Within r2SCAN, Sr2CaWO6 [I4/m] is found to have a ρ_calc of 5.94 g/cc, an energy relative to competing phases of 17 meV atom⁻¹ and an E_coh of 6.11 eV atom⁻¹.

the silver rhodium telluride AgRh2Te4 [Fd-3m] was studied in HSE06, where its theoretical bandgap energy equals 0.00 eV.